Within DFT (r2SCAN), KBrF$_4$ in I4/mcm, no. 140 is found to have an electric field gradient V$_{zz}$ at K of 0.89 ×10²¹ V/m², an EFG asymmetry parameter η at the K site of 0.00, a K NQCC (absolute value) of 1.30 MHz, a highest nuclear quadrupole resonance frequency of potassium of 0.651 MHz, an electric field gradient V$_{zz}$ at Br of -160 ×10²¹ V/m² and an EFG asymmetry parameter η at the Br site of 0.00.
Within r2SCAN+rVV10, SrCa3Pd in Pmn21 is found to have an electric field gradient V$_{zz}$ at Sr of -3.93 ×10²¹ V/m², an EFG asymmetry parameter η at the Sr site of 0.15, a Sr NQCC (absolute value) of 29.0 MHz, a highest nuclear quadrupole resonance frequency of strontium of 4.83 MHz, an electric field gradient V$_{zz}$ at Pd of 2.13 ×10²¹ V/m² and an EFG asymmetry parameter η at the Pd site of 0.03.